Q: What does r2SCAN+rVV10 give for Fe3 Mg4 O7 [#166]?
A: The unit-cell volume (hexagonal axes) is 394.4 Å³ and the number of formula units Z is 3.

Q: What does PBEsol give for H1 Na2 P1 [#107]?
A: The unit-cell volume is 159.8 Å³, the number of formula units Z is 2 and the volume per atom is 19.98 Å³.